DFT results

MACE-MPA-0 (machine-learned potential) run on Mg2Hg5S7 [R3m] finished: unit cell volume (hexagonal axes, 42 atoms) = 1092 Å³
r²SCAN run on CoCr4Te8 [P-3m1] finished: unit cell volume = 327.2 Å³, number of atoms in the cell = 13, volume per atom = 25.17 Å³
r2SCAN+rVV10 run on Rb2SnBr2F2 [Pnma] finished: unit cell volume = 810.3 Å³, number of atoms in the cell = 28
SevenNet-l3i5 (machine-learned potential) run on indium nitride [F-43m] finished: unit cell volume (Z = 4) = 129.5 Å³, volume per atom = 16.18 Å³
GGA-PBEsol run on Al5InGa2P2As6 [Cm] finished: unit cell volume (32 atoms) = 730.2 Å³, volume per atom = 22.82 Å³
GGA-PBEsol run on HfRuGe [P-6m2] finished: unit cell volume = 48.70 Å³, number of atoms in the cell = 3
GGA-PBEsol run on Nb3Cr [P4/mmm] finished: unit cell volume (4 atoms) = 63.67 Å³
r²SCAN run on Zr12C6AsP2Se3 [P-62m] finished: unit cell volume = 390.6 Å³, number of formula units Z = 1, volume per atom = 16.28 Å³